Ba2LaF6 in No. 71; DFT (r2SCAN) (remark: may be too low, without LO-TO splitting); maximum phonon frequency: 362 cm^-1
V3S5Se in No. 156; r2SCAN+D3(BJ)-ATM; volume: 18.0 A^3/atom
WRu4Al3 in No. 139; DFT (r2SCAN); average Bader volume per W atom: 13.4 Å^3; average Bader volume per Ru atom: 20.2 Å^3; average Bader volume per Al atom: 5.1 Å^3
Co (0001) [P63/mmc] contact to MgO (100) [Fm-3m]; r2SCAN+rVV10 with HSE06 band edges (remark: this method failed a lab check: a barrier's change between two metals on one substrate); barrier height ΦBn: 3.56 eV; barrier height ΦBp: 3.13 eV
(100)-oriented Sr3NTe surface in No. 221; DFT (PBEsol); surface energy γ: 0.27 J m⁻²
niobium(V) fluoride in No. 26; r2SCAN+rVV10 shifted to the HSE06 gap; long-wavelength refractive index: 1.52; optical permittivity ε_opt: 2.31; index of refraction n for 589 nm light: 1.53; long-wavelength birefringence: 0.018; Δn at 589 nm: 0.019; Abbe number: 53
monoclinic zirconium oxide, nearest-neighbor Ti_Zr–F_O pair; hybrid DFT (HSE06); donor level (+/0) above Ev: 3.39 eV; donor level (+/0) below Ec: 1.82 eV; acceptor level (0/-) above Ev: 4.80 eV; acceptor level (0/-) below Ec: 0.40 eV
YScPt2Ga2 in No. 164; PBEsol + SOC; resistivity temperature coefficient α at room temperature: 0.34 % per K; 77 K resistivity: 7.8 μΩ cm; resistivity of a 8 nm nanowire along the most favorable of the three axes at room temperature: 41 μΩ cm; current-weighted electron mean free path at room temperature: 4.2 nm; Drude relaxation time at room temperature: 6.0 fs; electron thermal conductivity ke at room temperature (WF law): 20 W/m·K
MgMnAu2O6 in C2/c; r2SCAN+U; electric field gradient Vzz at Mg: -0.56 ×10²¹ V/m²; EFG asymmetry parameter η at the Mg site: 0.48; magnitude of CQ(Mg): 2.70 MHz; maximum magnesium nuclear quadrupole resonance (NQR) frequency: 0.778 MHz; electric field gradient Vzz at Mn: 3.58 ×10²¹ V/m²; EFG asymmetry parameter η at the Mn site: 0.74
cubic KCdF3 in Pm-3m, holes; HSE06 + SOC; largest ratio of power factor to scattering time at room temperature: 35 ×10¹⁰ W/(m K² s); largest ratio of power factor to scattering time at 600 K: 65 ×10¹⁰ W/(m K² s); largest ratio of power factor to scattering time at 900 K: 90 ×10¹⁰ W/(m K² s)
Bi3O2(AsO4)2 in No. 2; hybrid DFT (HSE06); max abs(m) in O atomic spheres: 0.76 μ_B
Ti4Nb3Rh in No. 47; DFT (r2SCAN); partial DOS of Ti 3d states at EF per eV and Ti atom: 1.24; partial DOS of Nb 4d states at EF per eV and Nb atom: 1.29; partial DOS of Rh 4d states at EF per eV and Rh atom: 0.29